According to MACE-MPA-0 (machine-learned potential), tetragonal W₂TaTi (space group No. 99) has a cell volume per atom of 16.8 Å3/atom. At the r2SCAN+U level, LiCoSO3F3 (space group P-1) shows a cell volume per atom of 12.6 Å3/atom.